Calculated properties

Within r2SCAN+D3(BJ), In2ScTe4 (space group R-3m, No. 166) is found to have a volume of the unit cell (hexagonal axes, 21 atoms) of 714.2 Å³.
Zr5CN4 (space group C2/m, No. 12) was studied in PET-OMat-S (machine-learned potential), where its volume of the unit cell equals 246.6 Å³ and its number of atoms in the cell equals 20.
AlBa3 (space group Pnma, No. 62) was studied in r2SCAN meta-GGA, where its volume of the conventional unit cell equals 820.3 Å³ and its number of formula units Z equals 4.
AlAg (space group P-3m1, No. 164) was studied in DFT (PBE), where its conventional cell volume equals 68.37 Å³, its number of formula units Z equals 2 and its volume per atom equals 17.09 Å³.
Within DFT-LDA, GaNiAs (space group F-43m, No. 216) is found to have a unit cell volume (Z = 4) of 177.4 Å³.
TiFeLa2O6 (space group Fm-3m, No. 225) was studied in DFT (PBEsol), where its unit cell volume equals 474.7 Å³ and its number of atoms in the cell equals 40.
Rh4CdZn4 (space group I4mm) was studied in r2SCAN meta-GGA, where its cell volume (18 atoms) equals 253.6 Å³.
Within r2SCAN+rVV10, Rb2FrH3 (space group P-3m1, No. 164) is found to have a conventional cell volume (Z = 1) of 170.4 Å³ and a volume per atom of 28.40 Å³.
CrB4 (space group Immm) was studied in AM05, where its cell volume V (10 atoms) equals 72.50 Å³.
Within HSE06 hybrid DFT, BiSc2Y2S3 (space group Cmmm, No. 65) is found to have a cell volume (Z = 2) of 346.4 Å³ and a volume per atom of 21.65 Å³.
Within r2SCAN meta-GGA, TlLaSe2 (space group R-3m, No. 166) is found to have a volume of the conventional unit cell (hexagonal axes, 12 atoms) of 388.3 Å³.
Within PET-OMAD-S (machine-learned potential), In2B2PAs3 (space group Cm, No. 8) is found to have a cell volume V (Z = 2) of 310.2 Å³.